First-principles data

When Sr3ZrSe5 (C2/m) is calculated with r2SCAN+rVV10, the volume of the unit cell (90 atoms) is 2589 Å³. When CaNi5Sc4 (P4/mmm) is calculated with DFT (PBEsol), the unit-cell volume (Z = 1) is 159.5 Å³. We ran r2SCAN meta-GGA on F6K2NNa (Fm-3m) and found that its unit cell volume is 519.1 Å³, its number of atoms in the cell is 40 and its volume per atom is 12.98 Å³. When chromium aluminum carbide MAX phase (P63/mmc) is calculated with SCAN, the conventional cell volume (Z = 2) is 89.36 Å³. We ran r2SCAN meta-GGA on Al3CuLa4O12 (R-3c) and found that its conventional cell volume (hexagonal axes) is 1332 Å³ and its number of atoms in the cell is 120. When Fe6Ga5 (C2/m) is calculated with r2SCAN meta-GGA, the volume of the conventional unit cell is 579.0 Å³, the number of formula units Z is 4 and the volume per atom is 13.16 Å³. We ran rSCAN on AlGeO3 (P-31m) and found that its conventional cell volume is 116.9 Å³, its number of formula units Z is 2 and its volume per atom is 11.69 Å³. We ran DFT (PBEsol) on Ag2CoCuSn4 (P3m1) and found that its unit cell volume (8 atoms) is 157.5 Å³. When PtMoSe2Te2 (P-6m2) is calculated with rev-vdW-DF2, the unit cell volume is 137.6 Å³ and the number of atoms in the cell is 6. When Cs2H2F (C2/m) is calculated with r2SCAN+rVV10, the unit cell volume is 513.4 Å³ and the number of atoms in the cell is 20. When T′-phase neodymium cuprate is calculated with LAK, the cell volume (Z = 2) is 197.4 Å³. We ran r2SCAN+rVV10 on antifluorite Ag2Te (Fm-3m) and found that its unit cell volume (Z = 4) is 294.2 Å³ and its volume per atom is 24.52 Å³. When SrI2 (Fm-3m) is calculated with MACE-MPA-0 (machine-learned potential), the cell volume V is 521.8 Å³ and the number of formula units Z is 4. When Ga2GeNa2S6 (Fdd2) is calculated with PBE+D3, the volume of the conventional unit cell (Z = 8) is 2028 Å³ and the volume per atom is 23.04 Å³. We ran PET-OMat-S+D3(BJ) (machine-learned potential) on C4H10S (P1) (remark: doubtful: it relaxed to a cell whose proportions differ from the given one's by over 8%) and found that its conventional cell volume (Z = 2) is 274.8 Å³. When As3CdCsMg3 (Pmm2) is calculated with DFT (PBEsol), the unit-cell volume is 211.9 Å³ and the number of atoms in the cell is 8. When Mo3Nb (Immm) is calculated with mBEEF, the unit cell volume (Z = 2) is 126.8 Å³ and the volume per atom is 15.85 Å³. We ran r2SCAN+rVV10 on Ca2I6Th (P-3m1) and found that its volume of the conventional unit cell (Z = 2) is 692.6 Å³. We ran r2SCAN+rVV10 on Rb2ZrBr4Cl2 (I4/mmm) and found that its volume of the conventional unit cell is 567.5 Å³ and its number of formula units Z is 2. When β-gallium selenide is calculated with r2SCAN+rVV10, the unit cell volume (8 atoms) is 196.6 Å³. When AgInSr6 (I4/mmm) is calculated with r2SCAN meta-GGA, the volume of the conventional unit cell is 698.6 Å³, the number of atoms in the cell is 16 and the volume per atom is 43.66 Å³. When NaCl-type manganese telluride is calculated with MACE-MPA-0 (machine-learned potential) (remark: not the ground state), the volume of the unit cell is 193.9 Å³ and the number of formula units Z is 4. When F6Na2Pd (P-3m1) is calculated with vdW-DF2, the unit cell volume (9 atoms) is 118.1 Å³ and the volume per atom is 13.13 Å³. When FeLaO6Sb2 (R3) is calculated with DFT (PBEsol), the cell volume V (hexagonal axes) is 437.8 Å³ and the number of formula units Z is 3. We ran r2SCAN meta-GGA on F6HfV (Fm-3m) and found that its unit cell volume is 536.3 Å³, its number of atoms in the cell is 32 and its volume per atom is 16.76 Å³. When ClLi2ORb (P4/mmm) is calculated with r2SCAN meta-GGA, the unit cell volume is 99.52 Å³ and the number of atoms in the cell is 5. We ran DFT-LDA on GeMg3N (Pm-3m) and found that its unit cell volume (Z = 1) is 73.53 Å³. We ran r2SCAN meta-GGA on In2Se8Zn5 (I-4m2) and found that its unit cell volume is 745.9 Å³ and its number of atoms in the cell is 30. We ran DFT (PBEsol) on CIn2Pb (P63/mmc) and found that its conventional cell volume is 164.3 Å³, its number of formula units Z is 2 and its volume per atom is 20.53 Å³. We ran PET-OMAD-S (machine-learned potential) on CLiSc2Sn (P4/mmm) and found that its unit-cell volume (5 atoms) is 84.87 Å³ and its volume per atom is 16.97 Å³. We ran PET-OMAD-S (machine-learned potential) on Ge4LuNb (Amm2) and found that its cell volume is 212.2 Å³, its number of atoms in the cell is 12 and its volume per atom is 17.68 Å³. When CuNiZr (P-62m) is calculated with DFT (PBE), the conventional cell volume is 136.1 Å³ and the number of atoms in the cell is 9.